Computed values

r2SCAN run on Mo5 Sc1 (space group Cmmm, #65) finished: Fermi-level DOS projected onto Sc 3d orbitals (per eV per Sc atom) = 0.31, Fermi-level DOS projected onto Mo 4d orbitals (per eV per Mo atom) = 0.44